Calculated properties

Compound; Symmetry; Functional; Remark; Result
orthorhombic BaPt2Zn5; Immm; r²SCAN; -; (ρλ)_max (worst transport axis) 24.0 ×10⁻¹⁶ Ω m²
tetragonal Sb2O(SO4)2; P41212; r²SCAN; -; "ε∞ 3.19; ionic part of the relative permittivity 18.3; real part of the refractive index 1.79; linear birefringence 0.103; normal-incidence reflectivity from ε∞ 0.080; electronic part of the polarisability (αel) 19.4 Å³ per formula unit"
triclinic Ag2InAsSe4; P1; r2SCAN+rVV10; -; calculated Eg (direct) 0.54 eV
hexagonal Mo2GaC (0001) contact on orthorhombic LaYO3 (110); -; r2SCAN+rVV10 with HSE06 band edges; this method failed a lab check: a barrier's change between two metals on one substrate; "electron Schottky barrier 3.03 eV; hole Schottky barrier 3.33 eV"